{"compound": "CdSe3TeZn3", "space_group": "Imm2", "method": "PET-OMAD-S (machine-learned potential)", "volume of the unit cell [Å³]": 804.6, "number of formula units Z": 4}
{"compound": "hcp Mg", "space_group": "P63/mmc", "method": "PBE+D3", "volume of the unit cell [Å³]": 45.35, "number of atoms in the cell": 2, "volume per atom [Å³]": 22.67}
{"compound": "Ba2In3PdPt4", "space_group": "P-4m2", "method": "r2SCAN meta-GGA", "volume of the unit cell [Å³]": 235.8, "number of atoms in the cell": 10}
{"compound": "SrZn2O3", "space_group": "Pnma", "method": "r2SCAN meta-GGA", "volume of the unit cell (24 atoms) [Å³]": 331.2, "volume per atom [Å³]": 13.80}